Calculated properties

* Mg2NiCu (Fm-3m): vdW-DF2 unit cell volume 247.4 Å³, number of formula units Z 4, volume per atom 15.46 Å³
* NbTi2SiC4 (P3m1): r2SCAN+SOC unit cell volume 101.7 Å³, number of formula units Z 1
* PbSn5Se5S (Cm): GGA-PBEsol unit cell volume 628.2 Å³, number of formula units Z 2
* LaTi2Co2 (Fmmm): GGA-PBEsol unit cell volume (Z = 4) 341.9 Å³, volume per atom 17.09 Å³
* Zr5Sn3O (P6_3/mcm): r2SCAN meta-GGA unit cell volume (Z = 2) 355.5 Å³, volume per atom 19.75 Å³
* thorium selenite (Pnnm): r2SCAN meta-GGA unit cell volume 376.7 Å³, number of atoms in the cell 18
* Cs2Au2Br3Cl3 (Fmm2): GGA-PBEsol unit cell volume 1248 Å³, number of formula units Z 4
* Si6C4SnGe (P1): DFT-LDA unit cell volume 158.5 Å³, number of atoms in the cell 12
* ZnHgSeTe (Pmm2): r2SCAN meta-GGA unit cell volume (4 atoms) 115.5 Å³
* LuNiAl2 (Cmcm): GGA-PBEsol unit cell volume 264.1 Å³, number of atoms in the cell 16, volume per atom 16.51 Å³
* SnNi3S4 (P-43m): DFT-LDA unit cell volume (8 atoms) 125.7 Å³, volume per atom 15.71 Å³
* Nb3VS10 (Pm): r2SCAN+D3(BJ) unit cell volume 314.0 Å³, number of formula units Z 1
* TiCuAl2 (P4/mmm): mBEEF unit cell volume (Z = 1) 57.43 Å³
* BaCuZnIn (R3m): GGA-PBEsol unit cell volume (hexagonal axes, Z = 3) 302.4 Å³
* Na2SiO3 (Cmc21): PET-OMAD-S (machine-learned potential) unit cell volume 311.2 Å³, number of formula units Z 4, volume per atom 12.96 Å³
* SrAg4Zn (P-6m2): SevenNet-0 (machine-learned potential) unit cell volume (Z = 1) 131.7 Å³
* GeTi3O8 (P312): GGA-PBEsol unit cell volume 554.6 Å³, number of formula units Z 2
* neptunium tetrafluoride (I422): HSE06 hybrid DFT unit cell volume (Z = 2) 139.2 Å³
* Ba2MgCdAu4Zn2 (C222): optPBE-vdW unit cell volume 501.9 Å³, number of formula units Z 2
* YBiTe3 (R3m): r2SCAN+D4 unit cell volume (hexagonal axes) 523.0 Å³, number of formula units Z 3
* γ-pentaniobium trisilicide: GGA-PBE unit cell volume (Z = 2) 261.3 Å³
* Ta6Ir5Pt2Sn4Sb3 (C2): r2SCAN meta-GGA unit cell volume 832.0 Å³, number of formula units Z 2
* Mn2TiS4 (Cm): GGA-PBEsol unit cell volume 196.9 Å³, number of atoms in the cell 14, volume per atom 14.06 Å³
* NdAu2Al2 (P4/nmm): r2SCAN meta-GGA unit cell volume (Z = 2) 201.7 Å³
* Mg14CoCrO16 (P4/mmm): r2SCAN+U unit cell volume (Z = 1) 299.5 Å³, volume per atom 9.360 Å³
* ScTiAl4 (F-43m): HSE06 hybrid DFT unit cell volume 405.0 Å³, number of atoms in the cell 24, volume per atom 16.88 Å³
* KCuThSe2S (Cmcm): r2SCAN+rVV10 unit cell volume (Z = 4) 620.4 Å³
* KLu2F7 (Cmmm): r2SCAN meta-GGA unit cell volume 321.2 Å³, number of atoms in the cell 20, volume per atom 16.06 Å³
* Re2AlB2 (Cmmm): r2SCAN+rVV10 unit cell volume 105.2 Å³, number of atoms in the cell 10
* Be9Al2SiC7 (R3m): r2SCAN+rVV10 unit cell volume (hexagonal axes) 454.9 Å³, number of atoms in the cell 57
* Zr4C3N (Pm-3m): MACE-MPA-0 (machine-learned potential) unit cell volume (Z = 1) 103.0 Å³, volume per atom 12.88 Å³
* AgBiP2S6 (P-1): r2SCAN+rVV10 unit cell volume 438.2 Å³, number of atoms in the cell 20, volume per atom 21.91 Å³